Computed values

HfAl2O5(100) surface (space group Cmcm) (HfAl2O5-terminated, with HfAl2O5 beneath) was studied in DFT (r2SCAN), where its filled surface-state level above E_v equals 0.33 eV, its unoccupied surface-state depth (E_c − E_ss) equals 1.49 eV and its azimuthally averaged tensile surface stress equals 3.1 N/m.
Rh2BaGe4S6(100) surface (space group Pbca) (S-terminated, with Ge beneath) was studied in DFT (r2SCAN), where its filled surface-state level above E_v equals 0.47 eV, its unoccupied surface-state depth (E_c − E_ss) equals 0.59 eV and its azimuthally averaged tensile surface stress equals 0.2 N/m.
Within r²SCAN+U, O3-type potassium chromite(10-11) surface (terminated by half a plane of K, with O beneath) (remark: The ionisation energy lies outside the usual range, so it may be wrong) is found to have a filled surface-state level above E_v of 0.23 eV and an azimuthally averaged tensile surface stress of 0.8 N/m.
Within DFT (r2SCAN), PtLa2O2(101) surface (space group I4/mmm) (La-terminated, with O beneath) is found to have a filled surface-state level above E_v of 0.11 eV, an unoccupied surface-state depth (E_c − E_ss) of 0.31 eV and an azimuthally averaged tensile surface stress of 0.6 N/m.